Calculated properties

magnesium orthotellurate (R3), point defect H_{i} by r2SCAN with HSE06 band edges -> spectral width of the emission at T = 300 K (h⁺ capture, initial q = 0) 0.82 eV
Rb2HgMnBr6 (C2/m) by r2SCAN+U+rVV10 -> zz component of the Rb electric-field-gradient tensor in its principal axis system -2.01 ×10²¹ V/m², quadrupole asymmetry parameter for rubidium 0.05, magnitude of C_Q(Rb) 6.48 MHz, frequency of the uppermost Rb NQR line 3.24 MHz, zz component of the Mn electric-field-gradient tensor in its principal axis system 0.30 ×10²¹ V/m²
BaHfSb2O8 (P-3m1) by r²SCAN -> volume 17.8 Å3/atom
(100) CASN surface (P21), 9.8 Å slab by N12-SX -> surface EA 1.03 eV
Ag5Au2Zn (Pbam) by r²SCAN -> bare intraband plasma frequency ħω_p 7.72 eV, minimum unscreened plasma energy over polarizations 7.40 eV, localized surface plasmon resonance quality factor −ε_1/ε_2 at 633 nm 5.5, α_s (opaque sample) 13 %, light transmittance τ_v of a 10 nm layer 48 %, width of the hyperbolic frequency range 0.00 eV
TiPd2Cd (P4/mmm) by r²SCAN -> resistivity–mean free path product in the basal plane 10.62 10⁻¹⁶ Ω m², ρ_0 × λ (∥ c) 9.221 10⁻¹⁶ Ω m²
Na2Ni2B12O21 (C2/c) by r2SCAN+U -> C44 34.4 GPa, C55 48.4 GPa, C66 71.5 GPa, C15 2.8 GPa, C25 5.0 GPa, C35 -6.3 GPa
YSbSe3 (P21/m), holes by HSE06 with spin–orbit coupling -> S at carrier concentration 1e+18 cm⁻³ and T = 300 K 472 uV/K, S at carrier concentration 1e+19 cm⁻³ and T = 300 K 275 uV/K, S at carrier concentration 1e+20 cm⁻³ and T = 300 K 99 uV/K, S at carrier concentration 1e+21 cm⁻³ and T = 300 K 31 uV/K
Cs2PdF3Cl (Amm2) by HSE06 -> wavenumber of the lowest-lying optical phonon at the Brillouin zone centre (negative if imaginary) 43.44 1/cm
Y6Co2Ag (Immm) by r²SCAN -> magnetic moment per atom 0.00 μB per atom
Au2Bi2ZrO4Se2 (I4/mmm) by HSE06+D3(BJ) -> calculated smallest direct gap 1.361 eV
Ta8Co (I4/mmm), -3% biaxial strain in the (001) plane by HSE06 -> calculated band gap 0.00 eV
(112) Ta2AuAl surface (I4/mmm), top layer Ta2AuAl, then Ta2AuAl by r²SCAN -> surface relaxation Δz of the outer Ta atoms (relative to the slab center, outward positive) -0.06 Å, surface relaxation Δz of the outer Au atoms (relative to the slab center, outward positive) -0.02 Å, surface relaxation Δz of the outer Al atoms (relative to the slab center, outward positive) 0.11 Å
Mg2ZnTe3 (Cc), point defect Li_{Zn}, under the most favorable growth conditions for the defect by r2SCAN+rVV10 with HSE06 band edges (remark: further charges may be stable) -> E_f(q = 0, E_F = E_VBM) 1.01 eV, E_f(q = -1, E_F = E_VBM) 1.47 eV
holmium tritelluride (Cmcm) by r2SCAN with spin–orbit coupling (remark: The undoped crystal's own electrons and holes change the coefficient by 10 μV/K or more up to 10²¹ per cm³ at 300 K, up to 10²¹ at 600 K and up to 10²¹ at 900 K, and the second set's often at heavier doping and lower temperature too. Those values, of which some even have their sign reversed, hang on the overlap, and on giving electrons and holes the same relaxation time. r2SCAN can close a real gap) -> intrinsic carrier concentration n_i at T = 300 K 4.5e+21 cm^-3, intrinsic carrier concentration n_i at T = 600 K 4.5e+21 cm^-3, intrinsic carrier concentration n_i at T = 900 K 4.5e+21 cm^-3
TlSnVF6 (P1) by r2SCAN+U -> zz component of the Tl electric-field-gradient tensor in its principal axis system -3.84 ×10²¹ V/m², quadrupole asymmetry parameter for thallium 0.27, zz component of the Sn electric-field-gradient tensor in its principal axis system -15.6 ×10²¹ V/m², quadrupole asymmetry parameter for tin 0.38, zz component of the V electric-field-gradient tensor in its principal axis system -8.41 ×10²¹ V/m², quadrupole asymmetry parameter for vanadium 0.24
ordered YNi2SiAs0.5P0.5 (Amm2) by HSE06 -> volume 14.7 Å3/atom
a-ZrSiO4, point defect P_{Si}, arithmetic mean over sites by HSE06 (remark: this method failed its lab check; a learned potential made the glass; the carrier often lies away from the defect) -> (0/+) thermodynamic transition level above the valence band edge 4.72 eV, donor ionization energy (0/+) 0.85 eV, acceptor ionization energy (-/0) 3.72 eV, (-/0) thermodynamic transition level below the conduction band edge 1.85 eV
Zr4Ru5Sn (P4/mmm) by r²SCAN -> average volume of zirconium atoms by Bader partitioning 12.9 Å3, average volume of ruthenium atoms by Bader partitioning 20.7 Å3, average volume of tin atoms by Bader partitioning 16.3 Å3
BaCu4P2 (R-3m) by HSE06 -> N(E) within ~0.2 eV of E_F 0.141 states/eV per atom
rhombohedral Al4C3(0001)/rhombohedral RbDyO2(0001) interface by r2SCAN+rVV10 -> ideal work of separation 0.243 J m-2, shortest nearest-neighbor distance across the interface 3.78 Å, interfacial dipole 1.45 eV
ordered Pt2AgIn0.5Ga0.5 (P4/mmm), 2:2 superlattice by v2-sregTM -> calculated band gap 0.00 eV
Y2TaPt9 (P4/mmm) by r²SCAN -> zz component of the Y electric-field-gradient tensor in its principal axis system 0.89 ×10²¹ V/m², quadrupole asymmetry parameter for yttrium 0.00, zz component of the Ta electric-field-gradient tensor in its principal axis system -5.86 ×10²¹ V/m², quadrupole asymmetry parameter for tantalum 0.00, magnitude of C_Q(Ta) 449 MHz, frequency of the uppermost Ta NQR line 96.3 MHz
TaGe (F-43m) by LAK -> N(E) within ~0.2 eV of E_F 0.689 states/eV per atom, average band velocity magnitude at E_F 4.279 10⁵ m/s